DFT results

r2SCAN+rVV10 gives CrTa2SeS5 (Cm) an E_exf per unit area of 21.3 meV/Å², an E_exfoliation of 67 meV per atom, an E_exf (lower-energy stacking) of 21.6 meV/Å² and a N(EF) of the monolayer of 0.41 per eV per atom.
r2SCAN+rVV10 gives Ta2Ni7Te (I4mm) an E_exf per unit area of 33.7 meV/Å² and an exfoliation energy per unit area without the van der Waals term of 9.3 meV/Å².
r2SCAN+rVV10 gives C14H6CoKN2O8 (I41/a) an E_exf per unit area of 30.8 meV/Å², an E_exfoliation of 45 meV per atom, a single-layer ionization energy (IE) of 4.74 eV and a depth of the monolayer conduction band minimum below the vacuum level of 2.07 eV.
r2SCAN+rVV10 predicts that CuSb6O8(SO4)2 (P-1) has an E_exf per unit area of 34.5 meV/Å², an E_exfoliation of 55 meV per atom and an exfoliation energy of the unrelaxed monolayer of 45.0 meV/Å².
r2SCAN+U+rVV10 predicts that BC9N2 (Cm) has an E_exf per unit area of 43.7 meV/Å² and an exfoliation energy per unit area without the van der Waals term of 27.8 meV/Å².
vdW-DF3-opt2 gives Tl2Ge6S7 (Cm) an E_exf per unit area of 19.8 meV/Å².
optB86b-vdW gives 3R-niobium disulfide an E_exf per unit area of 27.5 meV/Å².
r2SCAN+D4 predicts that Sb2AsSe2 (C2/m) has an E_exf per unit area of 27.9 meV/Å², an ionisation energy of a free-standing layer of 4.46 eV, an areal magnetization of an isolated monolayer of 0 μB per nm², a theoretical monolayer Eg,dir − Eg of 0.17 eV and a theoretical bulk-to-monolayer band-gap widening of 0.74 eV.